Formula; Space group; Functional; Result
Mg6NiPtPd4; #139; BEEF-vdW; "unit cell volume 387.5 Å³; number of atoms in the cell 24"
NaBS2; R3m; PET-OMat-S (machine-learned potential); unit cell volume (hexagonal axes, Z = 3) 216.6 Å³
AcCdSbSe; Pmmn; r²SCAN+rVV10; "unit cell volume (Z = 2) 252.1 Å³; volume per atom 31.51 Å³"
LaCdPO; #166; GGA-PBEsol; "unit cell volume (hexagonal axes, 24 atoms) 473.7 Å³; volume per atom 19.74 Å³"
B2 CoAl; Pm-3m; EAM (force field); "unit cell volume 26.15 Å³; number of atoms in the cell 2"
Co7Cu; #225; PET-OMat-S (machine-learned potential); "unit cell volume (32 atoms) 351.2 Å³; volume per atom 10.98 Å³"
Cd2TeS; #8; r²SCAN+rVV10; "unit cell volume 471.0 Å³; number of atoms in the cell 16"
Ba2LuBiO6; #12; HSE; "unit cell volume 309.4 Å³; number of atoms in the cell 20"
Zr4AlGe; #97; r²SCAN; "unit cell volume 245.5 Å³; number of atoms in the cell 12"
Eu2SmPt7Sb4; #12; PBE+U; "unit cell volume 613.5 Å³; number of formula units Z 2"
TaZnIn2; #123; BEEF-vdW; unit cell volume (Z = 1) 78.28 Å³
Ga3AlSbAs3; #156; BLYP; "unit cell volume 216.3 Å³; number of formula units Z 1"